{"compound": "BaCa2LaAu4", "space_group": "R-3m, rhombohedral", "method": "r2SCAN", "imaginary part of the dielectric constant due to interband transitions at 3 eV": 6.5, "imaginary part of the dielectric constant due to interband transitions at 5 eV": 6.1}
{"compound": "Ba3Ag2In", "space_group": "Cmmm, orthorhombic", "method": "r2SCAN", "imaginary part of the dielectric constant due to interband transitions at 3 eV": 7.8, "imaginary part of the dielectric constant due to interband transitions at 5 eV": 4.3}
{"compound": "BiPt4Te8", "space_group": "R-3m", "method": "r²SCAN+rVV10", "imaginary part of the dielectric constant due to interband transitions at 0.5 eV": 58, "imaginary part of the dielectric constant due to interband transitions at 0.75 eV": 38, "imaginary part of the dielectric constant due to interband transitions at 1 eV": 22, "imaginary part of the dielectric constant due to interband transitions at 1.25 eV": 21, "imaginary part of the dielectric constant due to interband transitions at 1.5 eV": 25, "imaginary part of the dielectric constant due to interband transitions at 2 eV": 20}
{"compound": "Zr6CO", "space_group": "P-31c, trigonal", "method": "r2SCAN", "imaginary part of the dielectric constant due to interband transitions at 0.5 eV": 68, "imaginary part of the dielectric constant due to interband transitions at 0.75 eV": 40, "imaginary part of the dielectric constant due to interband transitions at 1 eV": 32, "imaginary part of the dielectric constant due to interband transitions at 1.25 eV": 26, "imaginary part of the dielectric constant due to interband transitions at 1.5 eV": 22, "imaginary part of the dielectric constant due to interband transitions at 2 eV": 23}